Calculated properties

Formula; Symmetry; Theory; Result
La₂Mg₃Pt₂Al; Cm, monoclinic; r²SCAN; "mean La Bader volume 25.1 Å3; mean Mg Bader volume 10.7 Å3; mean Pt Bader volume 40.5 Å3; mean Al Bader volume 18.3 Å3"
Ag₂ZnScF₇; Imm2, orthorhombic; r²SCAN; "mean Ag Bader volume 20.1 Å3; mean Zn Bader volume 8.3 Å3; mean Sc Bader volume 8.1 Å3; mean F Bader volume 13.9 Å3"
La2Pt5Zn3; Ibam; r²SCAN; "mean La Bader volume 20.5 Å3; mean Pt Bader volume 22.7 Å3; mean Zn Bader volume 12.7 Å3"
Ca₃Ti₂O₇; Cmc2₁, orthorhombic; r²SCAN; "mean Ca Bader volume 11.7 Å3; mean Ti Bader volume 6.7 Å3; mean O Bader volume 13.5 Å3"